DFT results

Task: estimate the r2SCAN + spin-orbit coupling result for Cu₂MnAlSe₄ (I4̄2m).
Answer: m$_{orb}$(Cu) for M ∥ c 0.009 μB and orbital magnetic moment of copper with spins along the a axis 0.013 μB

Task: estimate the HSE06 + spin-orbit coupling result for the Al$_{0.875}$Ga$_{0.125}$As$_{0.625}$P$_{0.375}$/AlAs$_{1-x}$P$_{x}$ (x = 0.375) heterojunction, coherently strained to (001)-oriented GaAs.
Answer: band offset CBM(AlAs$_{0.625}$P$_{0.375}$) − CBM(Al$_{0.875}$Ga$_{0.125}$As$_{0.625}$P$_{0.375}$) -0.063 eV, band offset VBM(Al$_{0.875}$Ga$_{0.125}$As$_{0.625}$P$_{0.375}$) − VBM(AlAs$_{0.625}$P$_{0.375}$) 0.078 eV, theoretical band gap of Al$_{0.875}$Ga$_{0.125}$As$_{0.625}$P$_{0.375}$ 1.920 eV and theoretical band gap of AlAs$_{0.625}$P$_{0.375}$ 1.935 eV

Q: What does HSE give for LaTiSiO$_{5}$ (C2/c, No. 15)?
A: The size of the largest magnetic moment inside any titanium atomic sphere is 0.66 μB.

Q: What does r2SCAN + spin-orbit coupling give for electrons in RuBi$_{4}$I$_{2}$ (I4/m, No. 87) (remark: The undoped crystal's own electrons and holes change the coefficient by 10 μV/K or more up to 10¹⁸ per cm³ at 600 K and up to 10¹⁹ at 900 K, and the second set's often at heavier doping and lower temperature too. Those values hang on the gap, and on giving electrons and holes the same relaxation time. r2SCAN usually makes a gap too narrow. HSE06 gives these bands a gap of 0.83 eV)?
A: The Seebeck coefficient (1e+18 cm⁻³ doping, 900 K) is -312 uV/K, the Seebeck coefficient (1e+19 cm⁻³ doping, 900 K) is -350 uV/K, the Seebeck coefficient (1e+20 cm⁻³ doping, 900 K) is -274 uV/K and the Seebeck coefficient (1e+21 cm⁻³ doping, 900 K) is -91 uV/K.

Task: estimate the GGA-PBEsol result for Sr$_{2}$ScNbO$_{6}$ (R-3, No. 148) (at the lattice parameters of Sr$_{2}$ScBiO$_{6}$).
Answer: theoretical bandgap 2.92 eV

Task: estimate the r2SCAN+rVV10 result for Hf$_{2}$NbTe$_{2}$ (I4/mmm, No. 139).
Answer: Fermi-level density of states 0.43 per eV per atom

Task: estimate the r2SCAN+rVV10 result for a (0001) slab of Pt$_{3}$InAs (P-6m2, No. 187).
Answer: specific surface energy 1.20 J m-2

Task: estimate the r2SCAN with HSE06 band edges result for TaSi2 on GaN(000-1) (remark: this method failed its lab check).
Answer: barrier height Φ$_{Bn}$ -0.10 eV and barrier height Φ$_{Bp}$ 3.25 eV

Task: estimate the r²SCAN result for Sc2CuAu (Fm-3m).
Answer: formation enthalpy -0.57 eV per atom

Q: What does r2SCAN+U give for Co$_{2}$Pt$_{2}$O$_{7}$ (Fd-3m, No. 227) (T/K = 300)?
A: The Λ$_{median}$ of heat-carrying phonons is 40 nm, the median velocity of the phonons responsible for heat conduction is 3.2 km s⁻¹ and the median relaxation time of heat-carrying phonons is 9.9 ps.

Q: What does PET-OMat-S (machine-learned potential) give for Gd$_{2}$Co$_{2}$Si$_{5}$Ge (Amm2, No. 38)?
A: The V/N is 16.2 Å3/atom.

Task: estimate the r²SCAN result for Cs$_{2}$Pt$_{3}$PaO$_{12}$ (R-3m, No. 166).
Answer: formation enthalpy -1.31 eV per atom

Task: estimate the r²SCAN result for W$_{2}$Rh$_{9}$Zn (P4/mmm, No. 123).
Answer: λ at the reflectance dip 670 nm and reflectance at the dip 65 %

Task: estimate the r2SCAN+rVV10 result for Tl2Ca3Br8 (C2/m).
Answer: electron density-of-states effective mass 0.68 m₀, N$_{C}$ (300 K) 1.4e+19 cm^-3, energy separation between the two lowest conduction bands 0.18 eV, effective hole mass 2.2 m₀, density-of-states mass m$_{d}$* for holes 3.4 m₀ and effective DOS N$_{v}$ (T = 300 K) 1.5e+20 cm^-3

Q: What does r²SCAN give for Zr8C4N (R-3m)?
A: The compression modulus is 162 GPa.

Task: estimate the r²SCAN result for La6PtAu5 (Immm).
Answer: minimum lanthanum–platinum bond distance d$_{min}$ 3.16 Å and minimum lanthanum–gold bond distance d$_{min}$ 3.17 Å

Q: What does r²SCAN give for the (010) surface of Ca3InN3 (Cmcm) (ending in Ca over Ca2N3, from the bulk band edges)?
A: The E$_{vac}$ − E$_{VBM}$ is 3.30 eV.

Task: estimate the HSE result for Ca$_{4}$PbSn (P4/mmm, No. 123).
Answer: theoretical direct band gap 1.13 eV, theoretical electronic band gap E$_{g}$ with SOC included 0.64 eV and theoretical direct gap E$_{g}$,dir with spin-orbit coupling included 0.82 eV

Q: What does HSEsol give for LaPdSi (I4$_{1}$md, No. 109) (remark: without LO-TO splitting)?
A: The highest phonon wavenumber at q = 0 (without LO–TO splitting) is 320 1/cm.

Q: What does r²SCAN give for TlScSb2O8 (Cmmm)?
A: The hole effective mass along [100] is 1.4 m₀, the hole effective mass along c is 2.4 m₀ and the m$_{h}$* along b is 2.5 m₀.

Q: What does r²SCAN give for a (010) slab of KBaHfWO$_{5}$N (Imm2, No. 44)?
A: The specific surface energy is 1.32 J m-2.

Task: estimate the r²SCAN result for Sr$_{2}$LaTaN$_{4}$ (Pmn2$_{1}$, No. 31) (T/K = 600).
Answer: 3rd-order/2nd-order force ratio in percent for thermal displacements with classical statistics 21, 4ph percentage of the scattering rate of heat-carrying modes 7 and wave-like tunneling share of κ$_{L}$ in percent 10

Task: estimate the DFT-LDA result for MgYRh$_{2}$Si$_{2}$ (P-3m1, No. 164).
Answer: formation enthalpy -0.91 eV per atom

Task: estimate the r²SCAN result for ZrTa$_{3}$ (Cmmm, No. 65).
Answer: shear modulus G 47.4 GPa, modulus of elasticity in tension 129 GPa, Poisson's ratio ν 0.37, volumetric mass density 13.8 g/cm³, bulk modulus 161 GPa and elastic anisotropy (universal index) 0.27

Q: What does r2SCAN+rVV10 give for ordered Zr$_{0.5}$Ti$_{0.5}$Se$_{2}$ (P2/m, No. 10)?
A: The lowest Γ-point phonon frequency excluding acoustic modes (imaginary reported as negative) is -33.51 1/cm.

Task: estimate the r2SCAN+rVV10 with HSE06 band edges result for interstitial H in orthorhombic Bi2Se3 (Pnma) (in the growth that favours it most).
Answer: formation energy with the Fermi level at midgap 0.92 eV

Task: estimate the r²SCAN result for AuSbAs2 (C2/m).
Answer: per-atom electron population of the occupied Au(5d) states 9.6, band center ε_5d − E$_{F}$ of occupied Au states -4.99 eV, per-atom electron population of the occupied Sb(5s) states 1.8, band center ε_5s − E$_{F}$ of occupied Sb states -9.23 eV, per-atom electron population of the occupied Sb(5p) states 3.2 and band center ε_5p − E$_{F}$ of occupied Sb states -3.52 eV

Task: estimate the r2SCAN+rVV10 result for PdPuCl6 (C2/m).
Answer: minimum palladium–chlorine bond distance d$_{min}$ 2.33 Å and minimum plutonium–chlorine bond distance d$_{min}$ 2.51 Å

Experimentally, BaCrO4 (Pnma) at ambient pressure has a band gap of 2.6 eV.
Q: What does DFT-LDA give for BaCrO4 (I41/a) (at 5 GPa)?
A: The theoretical bandgap is 2.68 eV.

Task: estimate the HSE06 + spin-orbit coupling result for electrons in ZnMoO$_{4}$ (P2/c, No. 13).
Answer: maximum power factor per unit relaxation time (PF/τ) at 300 K 4.7 ×10¹⁰ W/(m K² s), maximum power factor per unit relaxation time (PF/τ) at 600 K 13 ×10¹⁰ W/(m K² s) and maximum power factor per unit relaxation time (PF/τ) at 900 K 22 ×10¹⁰ W/(m K² s)

Q: What does strained cells' levels (r2SCAN, without spin-orbit coupling) give for ordered SiTe$_{0.5}$S$_{0.5}$ (P2$_{1}$, No. 4) (temperature: 900, bands: hse06, carriers: holes, doping: 19)?
A: The valence-band deformation potential is 2.5 eV.

Task: estimate the r2SCAN+U result for Fr₃CeF₆ (C2/m).
Answer: per-atom electron population of the occupied Ce(5d) states 1.0, mean energy of the filled cerium 5d states measured from the valence band edge -5.79 eV, per-atom electron population of the occupied Ce(4f) states 1.2, mean energy of the filled cerium 4f states measured from the valence band edge -0.48 eV, per-atom electron population of the occupied F(2p) states 5.7 and mean energy of the filled fluorine 2p states measured from the valence band edge -5.24 eV